Simulation summary

V$_2$OF$_8$ (P2/c, no. 13)
functional: r2SCAN+rVV10
volume of the conventional unit cell: 564.5 Å³
number of atoms in the cell: 44

BaZrO$_3$ (R-3, no. 148)
functional: r2SCAN+D3(BJ)-ATM
cell volume V (hexagonal axes): 487.7 Å³
number of formula units Z: 6

Sc$_2$IrCo (P4/mmm, no. 123)
functional: PBEsol
unit cell volume: 62.19 Å³
number of atoms in the cell: 4

Y$_3$ONSe$_2$ (C2/m, no. 12)
functional: r2SCAN
volume of the unit cell (28 atoms): 581.8 Å³

CaCu$_2$Si (R-3m, no. 166)
functional: PBEsol
unit cell volume (hexagonal axes, 12 atoms): 211.7 Å³
volume per atom: 17.64 Å³

K4InBrCl4 (Cm)
functional: PBEsol
volume of the conventional unit cell: 624.2 Å³
number of formula units Z: 2
volume per atom: 31.21 Å³

TiTa2WN4 (P3m1)
functional: PET-OMAD-S (machine-learned potential)
unit cell volume: 81.75 Å³
number of formula units Z: 1

IrAsTe (Pmn2$_1$, no. 31)
functional: r2SCAN+D4
unit cell volume (Z = 2): 122.6 Å³

TiNb$_2$Fe$_2$Pd (I4mm, no. 107)
functional: HSE06
cell volume V: 342.0 Å³
number of formula units Z: 4

Ba2CaTeO6 (Fm-3m)
functional: r2SCAN
unit cell volume: 594.8 Å³
number of atoms in the cell: 40
volume per atom: 14.87 Å³

AgRh$_3$Ni$_4$Pt (Cm, no. 8)
functional: r2SCAN
volume of the conventional unit cell: 236.7 Å³
number of atoms in the cell: 18
volume per atom: 13.15 Å³

HgZn$_5$S$_4$Te$_2$ (R3, no. 146)
functional: PET-OMAD-S (machine-learned potential)
unit cell volume (hexagonal axes): 824.3 Å³
number of formula units Z: 3

Sc$_3$RhS$_6$ (C2/c, no. 15)
functional: r2SCAN+rVV10
unit cell volume (40 atoms): 795.2 Å³

KCuSe (P6$_3$/mmc, no. 194)
functional: HSEsol
volume of the unit cell (Z = 2): 141.5 Å³
volume per atom: 23.59 Å³

Ti$_4$ZrRh (P4/mmm, no. 123)
functional: PBEsol
unit cell volume (Z = 1): 100.4 Å³

KZr2Ir3Pd2Al2SbAs (P3m1)
functional: r2SCAN
volume of the conventional unit cell: 230.4 Å³
number of atoms in the cell: 12
volume per atom: 19.20 Å³

Li$_6$Mg (R-3, no. 148)
functional: r2SCAN+rVV10
cell volume (hexagonal axes): 436.8 Å³
number of atoms in the cell: 21
volume per atom: 20.80 Å³

WMoPtAl (F-43m)
functional: MACE-MPA-0 (machine-learned potential)
cell volume V (16 atoms): 238.0 Å³
volume per atom: 14.88 Å³

Na$_2$TcPb (P-6m2, no. 187)
functional: r2SCAN
unit cell volume: 2025 Å³
number of atoms in the cell: 80

TaSbSe$_5$ (I4mm, no. 107)
functional: PBEsol
volume of the unit cell: 625.6 Å³
number of formula units Z: 2
volume per atom: 44.68 Å³

BiIn2 (Fm-3m)
functional: PBE
unit-cell volume (Z = 4): 416.8 Å³

SrAu$_2$SnS$_4$ (C222$_1$, no. 20)
functional: r2SCAN
volume of the conventional unit cell (Z = 4): 789.4 Å³

InAl$_5$PAs$_5$ (P3m1, no. 156)
functional: PBEsol
volume of the conventional unit cell: 279.6 Å³
number of atoms in the cell: 12
volume per atom: 23.30 Å³

Mo$_3$Nb (Cmcm, no. 63)
functional: r2SCAN+D3(BJ)-ATM+SOC
unit cell volume (Z = 4): 256.2 Å³

MoSnTe$_4$ (P2/m, no. 10)
functional: rev-vdW-DF2
conventional cell volume: 172.3 Å³
number of formula units Z: 1

Y$_2$Hf$_2$N$_3$ (C2/m, no. 12)
functional: r2SCAN+rVV10
unit cell volume: 210.3 Å³
number of atoms in the cell: 14

Ga3P2Sb (I-4m2)
functional: PBEsol
volume of the conventional unit cell: 271.9 Å³
number of formula units Z: 2
volume per atom: 22.66 Å³

AlSnO(BO$_3$) (Pnma, no. 62)
functional: r2SCAN
volume of the conventional unit cell: 318.4 Å³
number of atoms in the cell: 28

Cu2InCoSe4 (I-42m)
functional: r2SCAN+rVV10
volume of the conventional unit cell: 353.5 Å³
number of atoms in the cell: 16

Rb$_4$BeAsP (R3m, no. 160)
functional: HSE06
unit-cell volume (hexagonal axes): 790.0 Å³
number of formula units Z: 3
volume per atom: 37.62 Å³

Ta3Zn (Pm-3n)
functional: OFR2
volume of the conventional unit cell (Z = 2): 134.3 Å³
volume per atom: 16.79 Å³

AcCoIrO$_6$ (P312, no. 149)
functional: r2SCAN+U
unit-cell volume (9 atoms): 120.2 Å³